Within PET-OMat-S (machine-learned potential), rhombohedral Ti2O3 [R-3c] is found to have a volume of the unit cell (hexagonal axes) of 317.6 Å³ and a number of formula units Z of 6. Within r²SCAN, cubic RuRhAlGe [F-43m] is found to have a volume of the unit cell of 214.6 Å³, a number of atoms in the cell of 16 and a volume per atom of 13.41 Å³. Within PBEsol, trigonal Cd2STe [P3m1] is found to have a volume of the unit cell of 117.2 Å³ and a number of atoms in the cell of 4. Within PET-MAD-S 1.6+D3(BJ) (machine-learned potential), trigonal MgZnSe2 [P3m1] is found to have a volume of the unit cell (12 atoms) of 289.0 Å³ and a volume per atom of 24.08 Å³. tetragonal ZrTa7C8 [I4/mmm] was studied in MACE-MPA-0 (machine-learned potential), where its volume of the unit cell (Z = 2) equals 363.7 Å³. Within LDA, Cs3RbAu2P2 [Pm] is found to have a volume of the unit cell (8 atoms) of 247.5 Å³. orthorhombic FrCuO [Cmcm] was studied in HSE06, where its volume of the unit cell equals 337.0 Å³ and its number of formula units Z equals 4. monoclinic W2AlInO8 [Cm] was studied in PET-OMAD-S (machine-learned potential), where its volume of the unit cell equals 261.4 Å³ and its number of formula units Z equals 2. LiAlO2 [P41212] was studied in r²SCAN, where its volume of the unit cell (16 atoms) equals 166.2 Å³ and its volume per atom equals 10.39 Å³. Within HSE06, tetragonal CuHg2GaS4 [I-42m] is found to have a volume of the unit cell of 356.2 Å³ and a number of atoms in the cell of 16. orthorhombic Ti2AlSi3 [Amm2] was studied in r²SCAN, where its volume of the unit cell equals 174.4 Å³ and its number of atoms in the cell equals 12. tetragonal MoRu5Si4 [P4/mmm] was studied in r²SCAN, where its volume of the unit cell equals 127.7 Å³, its number of formula units Z equals 1 and its volume per atom equals 12.77 Å³. monoclinic CuZnV2O6 [Cc] was studied in r2SCAN+U, where its volume of the unit cell equals 968.8 Å³ and its number of formula units Z equals 8. Within LDA, cubic MgSc2Al [Fm-3m] is found to have a volume of the unit cell of 313.3 Å³ and a number of formula units Z of 4. SiGe [Imm2] was studied in r²SCAN, where its volume of the unit cell (20 atoms) equals 427.4 Å³ and its volume per atom equals 21.37 Å³. trigonal SnSi7 [P3m1] was studied in PBEsol, where its volume of the unit cell equals 172.5 Å³, its number of formula units Z equals 1 and its volume per atom equals 21.57 Å³.